First-principles data

| crystal | symmetry | case | theory | result |
|---|---|---|---|---|
| shcherbinaite (V2O5) | - | +1.5% biaxial strain in the (100) plane | DFT-r2SCAN | distance from O to its farthest first-shell neighbor 2.060 Å; εzz (z normal to the (100) plane) -0.920 % |
| TeSe3O | No. 1 | at 1 GPa | DFT-PBEsol | distance from O to its farthest first-shell neighbor 2.115 Å; volume change -4.602 % |